Simulation summary

Within r²SCAN+U+rVV10 shifted to the HSE06 gap, trigonal V₃TeCl₇ in P3m1 is found to have a long-wavelength limit of the optical refractive index n_∞ of 2.18, an optical permittivity ε_opt of 4.76, a n(589 nm) of 2.59, an optical anisotropy Δn in the long-wavelength limit of 0.107, an optical birefringence at 589 nm of 0.472 and a direct optical absorption onset E_onset at 1 μm⁻¹ of 2.24 eV.
orthorhombic Cs₅ScO₄ in Pmmn was studied in r²SCAN+rVV10 shifted to the HSE06 gap, where its long-wavelength limit of the optical refractive index n_∞ equals 1.83, its optical permittivity ε_opt equals 3.34, its n(589 nm) equals 1.87, its optical anisotropy Δn in the long-wavelength limit equals 0.029, its optical birefringence at 589 nm equals 0.037 and its Abbe no. equals 26.
Within r²SCAN+rVV10 shifted to the HSE06 gap, Mg2Sn2As3P in C2 is found to have a long-wavelength limit of the optical refractive index n_∞ of 3.03, an optical permittivity ε_opt of 9.17, a n(589 nm) of 3.62, an optical anisotropy Δn in the long-wavelength limit of 0.047, an optical birefringence at 589 nm of 0.089 and a direct optical absorption onset E_onset at 1 μm⁻¹ of 1.61 eV.
Rb2SF6 in Fm-3m was studied in r²SCAN shifted to the HSE06 gap, where its long-wavelength limit of the optical refractive index n_∞ equals 1.61, its optical permittivity ε_opt equals 2.60, its n(589 nm) equals 1.64, its Abbe no. equals 27, its direct optical absorption onset E_onset at 1 μm⁻¹ equals 5.20 eV and its theoretical absorption threshold measured from the band-gap energy equals 0.11 eV.
GdICl2 in C2/m was studied in r²SCAN+rVV10 shifted to the HSE06 gap, where its long-wavelength limit of the optical refractive index n_∞ equals 1.82, its optical permittivity ε_opt equals 3.32, its n(589 nm) equals 1.86, its optical anisotropy Δn in the long-wavelength limit equals 0.088, its optical birefringence at 589 nm equals 0.101 and its Abbe no. equals 31.
cubic Rb₂NaLuI₆ in Fm3̄m was studied in r²SCAN+rVV10 shifted to the HSE06 gap, where its long-wavelength limit of the optical refractive index n_∞ equals 1.88, its optical permittivity ε_opt equals 3.53, its n(589 nm) equals 1.94, its Abbe no. equals 21, its direct optical absorption onset E_onset at 1 μm⁻¹ equals 4.59 eV and its theoretical absorption threshold measured from the band-gap energy equals 0.18 eV.
Within r²SCAN+rVV10 shifted to the HSE06 gap, monoclinic Tl₃CeAc₂Se₆ in C2/m is found to have a long-wavelength limit of the optical refractive index n_∞ of 2.42, an optical permittivity ε_opt of 5.87, a n(589 nm) of 2.54, an optical anisotropy Δn in the long-wavelength limit of 0.005, an optical birefringence at 589 nm of 0.008 and a direct optical absorption onset E_onset at 1 μm⁻¹ of 3.73 eV.
Within r²SCAN+rVV10 shifted to the HSE06 gap, orthorhombic NH₄I₃ in Pnma is found to have a long-wavelength limit of the optical refractive index n_∞ of 2.35, an optical permittivity ε_opt of 5.50, a n(589 nm) of 2.70, an optical anisotropy Δn in the long-wavelength limit of 0.868, an optical birefringence at 589 nm of 1.363 and a direct optical absorption onset E_onset at 1 μm⁻¹ of 2.65 eV.
cubic HfVIrAl in F4̄3m was studied in r²SCAN shifted to the HSE06 gap, where its long-wavelength limit of the optical refractive index n_∞ equals 3.93, its optical permittivity ε_opt equals 15.5, its n(589 nm) equals 4.68, its direct optical absorption onset E_onset at 1 μm⁻¹ equals 1.91 eV, its theoretical absorption threshold measured from the band-gap energy equals 0.45 eV and its direct optical absorption onset E_onset at 10 μm⁻¹ equals 2.58 eV.
monoclinic ordered Na₀.₅Li₁.₅NpS₃ in C2/m was studied in r²SCAN shifted to the HSE06 gap, where its long-wavelength limit of the optical refractive index n_∞ equals 2.39, its optical permittivity ε_opt equals 5.72, its n(589 nm) equals 2.65, its optical anisotropy Δn in the long-wavelength limit equals 0.212, its optical birefringence at 589 nm equals 0.317 and its direct optical absorption onset E_onset at 1 μm⁻¹ equals 2.21 eV.
Within r²SCAN+rVV10 shifted to the HSE06 gap, orthorhombic Fr₂PdPo₂ in Immm is found to have a long-wavelength limit of the optical refractive index n_∞ of 2.88, an optical permittivity ε_opt of 8.31, an optical anisotropy Δn in the long-wavelength limit of 1.036, an optical birefringence at 589 nm of 0.975 and a direct optical absorption onset E_onset at 1 μm⁻¹ of 1.61 eV.
Au2S in Pn-3m was studied in r²SCAN shifted to the HSE06 gap + SOC, where its long-wavelength limit of the optical refractive index n_∞ equals 2.65, its optical permittivity ε_opt equals 7.02, its n(589 nm) equals 2.88, its direct optical absorption onset E_onset at 1 μm⁻¹ equals 2.51 eV, its theoretical absorption threshold measured from the band-gap energy equals 0.06 eV and its direct optical absorption onset E_onset at 10 μm⁻¹ equals 3.30 eV.